DFT results

We ran r2SCAN meta-GGA on Ta3InC [Cmcm] and found that its energy above the ground-state hull is 115 meV per atom, its E_coh is 7.08 eV atom⁻¹, its total density of states (TDOS) at E_F is 0.40 per eV per atom, its bare linear specific-heat coefficient γ_b is 4.70 mJ/(mol K²), its theoretical density is 13.87 g/cc and its formation energy per atom including spin-orbit coupling is -0.323 eV atom⁻¹. We ran r2SCAN+rVV10 on NaGa2I8 [C2/m, #12] and found that its energy above the ground-state hull is 61 meV per atom, its E_coh is 2.33 eV atom⁻¹, its total density of states (TDOS) at E_F is 0.36 per eV per atom, its bare linear specific-heat coefficient γ_b is 9.3 mJ/(mol K²), its theoretical density is 4.46 g/cc and its formation energy per atom including spin-orbit coupling is -0.613 eV atom⁻¹. When Cu2AlSeS2 [Cc, #9] is calculated with r2SCAN meta-GGA, the energy above the ground-state hull is 34 meV per atom, the E_coh is 3.98 eV atom⁻¹, the total density of states (TDOS) at E_F is 0.55 per eV per atom, the bare linear specific-heat coefficient γ_b is 7.74 mJ/(mol K²) and the theoretical density is 4.31 g/cc. We ran r2SCAN meta-GGA on Ru2ZrAl [Fm-3m, #225] and found that its energy above the ground-state hull is 3 meV per atom, its E_coh is 6.21 eV atom⁻¹, its total density of states (TDOS) at E_F is 0.82 per eV per atom, its bare linear specific-heat coefficient γ_b is 7.76 mJ/(mol K²) and its theoretical density is 8.69 g/cc. We ran r2SCAN meta-GGA on V3Rh4Pd [Pmma, #51] and found that its energy above the ground-state hull is 58 meV per atom, its E_coh is 5.34 eV atom⁻¹, its total density of states (TDOS) at E_F is 0.63 per eV per atom, its bare linear specific-heat coefficient γ_b is 11.92 mJ/(mol K²) and its theoretical density is 10.22 g/cc. When La5Zr2S12 [C2/m, #12] is calculated with r2SCAN+rVV10, the energy above the ground-state hull is 128 meV per atom, the E_coh is 5.87 eV atom⁻¹, the total density of states (TDOS) at E_F is 0.66 per eV per atom, the bare linear specific-heat coefficient γ_b is 29.8 mJ/(mol K²) and the theoretical density is 4.18 g/cc. When Ti6MnSn2 [P-62m, #189] is calculated with r2SCAN meta-GGA, the energy above the ground-state hull is 51 meV per atom, the E_coh is 4.47 eV atom⁻¹, the total density of states (TDOS) at E_F is 0.64 per eV per atom, the bare linear specific-heat coefficient γ_b is 13.50 mJ/(mol K²), the theoretical density is 6.06 g/cc and the formation energy per atom including spin-orbit coupling is -0.260 eV atom⁻¹. We ran r2SCAN+rVV10 on 1T-niobium disulphide (NbS2) and found that its energy above the ground-state hull is 42 meV per atom, its E_coh is 5.49 eV atom⁻¹, its total density of states (TDOS) at E_F is 0.64 per eV per atom, its bare linear specific-heat coefficient γ_b is 4.53 mJ/(mol K²) and its theoretical density is 4.47 g/cc. As measured, NbS2 (phase not stated) has a cohesive energy of 5.68 eV per atom, a Sommerfeld coefficient of 10.71 mJ/(mol K²) and a density of 4.4 g/cm³. We ran r2SCAN meta-GGA on Ta3Al2C [P4132, #213] and found that its energy above the ground-state hull is 0.0 meV per atom, its E_coh is 6.97 eV atom⁻¹, its total density of states (TDOS) at E_F is 0.28 per eV per atom, its bare linear specific-heat coefficient γ_b is 3.96 mJ/(mol K²), its theoretical density is 11.5 g/cc and its formation energy per atom including spin-orbit coupling is -0.536 eV atom⁻¹. When Zn5Ga3Al3 [C2, #5] is calculated with r2SCAN meta-GGA, the energy above the ground-state hull is 107 meV per atom, the E_coh is 2.32 eV atom⁻¹, the total density of states (TDOS) at E_F is 0.31 per eV per atom, the bare linear specific-heat coefficient γ_b is 8.1 mJ/(mol K²) and the theoretical density is 5.61 g/cc. We ran r2SCAN meta-GGA on BaSr2CaZn [P4/mmm] and found that its energy above the ground-state hull is 69 meV per atom, its E_coh is 1.88 eV atom⁻¹, its total density of states (TDOS) at E_F is 0.69 per eV per atom, its bare linear specific-heat coefficient γ_b is 8.10 mJ/(mol K²) and its theoretical density is 2.87 g/cc. We ran r2SCAN meta-GGA on Co2Ga2Sn [P-3m1] and found that its energy above the ground-state hull is 126 meV per atom, its E_coh is 3.70 eV atom⁻¹, its total density of states (TDOS) at E_F is 0.55 per eV per atom, its bare linear specific-heat coefficient γ_b is 6.50 mJ/(mol K²), its theoretical density is 8.39 g/cc and its formation energy per atom including spin-orbit coupling is -0.025 eV atom⁻¹. When La2Rh4Sn3Bi [P-4m2, #115] is calculated with r2SCAN meta-GGA, the energy above the ground-state hull is 70 meV per atom, the E_coh is 4.92 eV atom⁻¹, the total density of states (TDOS) at E_F is 0.60 per eV per atom, the bare linear specific-heat coefficient γ_b is 14.2 mJ/(mol K²), the theoretical density is 9.35 g/cc and the formation energy per atom including spin-orbit coupling is -0.732 eV atom⁻¹. When KYbGeSe4 [P21, #4] is calculated with r2SCAN+rVV10, the energy above the ground-state hull is 16 meV per atom, the E_coh is 3.76 eV atom⁻¹, the total density of states (TDOS) at E_F is 0.41 per eV per atom, the bare linear specific-heat coefficient γ_b is 6.72 mJ/(mol K²), the theoretical density is 5.13 g/cc and the formation energy per atom including spin-orbit coupling is -1.194 eV atom⁻¹. When Y4Pt2Ag [R-3m] is calculated with r2SCAN meta-GGA, the energy above the ground-state hull is 55 meV per atom, the E_coh is 5.25 eV atom⁻¹, the total density of states (TDOS) at E_F is 0.66 per eV per atom, the bare linear specific-heat coefficient γ_b is 10.85 mJ/(mol K²), the theoretical density is 8.35 g/cc and the formation energy per atom including spin-orbit coupling is -0.856 eV atom⁻¹. When NbCo2P [Pnma, #62] is calculated with r2SCAN meta-GGA, the energy above the ground-state hull is 99 meV per atom, the E_coh is 5.38 eV atom⁻¹, the total density of states (TDOS) at E_F is 0.53 per eV per atom, the bare linear specific-heat coefficient γ_b is 5.04 mJ/(mol K²) and the theoretical density is 8.29 g/cc.